DFT results

| formula | space group | method | volume [Å³ per atom] |
|---|---|---|---|
| La2H4S | R-3m, no. 166 | r²SCAN | 14.7 |
| SrGaGe | Imm2, no. 44 | r²SCAN | 24.9 |